First-principles data

Q: What does DFT-r2SCAN give for LiBaLuO3 (lithium barium lutetium oxide) in #63?
A: The unit cell volume (24 atoms) is 337.7 Å³ and the volume per atom is 14.07 Å³.

Q: What does DFT-r2SCAN give for PuO(OH) in P21/m?
A: The volume of the conventional unit cell is 99.60 Å³ and the number of formula units Z is 2.

Q: What does r2SCAN+rVV10 give for ReBr3 in P21/m?
A: The conventional cell volume is 707.5 Å³ and the number of formula units Z is 6.

Q: What does DFT-PBE give for SrCaZr2O6 (strontium calcium zirconium oxide) in #123?
A: The unit-cell volume is 143.4 Å³ and the number of formula units Z is 1.